compound & functional & remark & result \\
\hline
GaSe/WSeTe van der Waals heterostructure & r2SCAN+rVV10 with HSE06 band edges & - & E$_{c}$(GaSe) - E$_{c}$(WSeTe) -0.141 eV \\
HfSeS on WSeTe & r2SCAN+rVV10 with HSE06 band edges & unreliable, as it has next to no gap & E$_{c}$(HfSeS) - E$_{c}$(WSeTe) -1.432 eV \\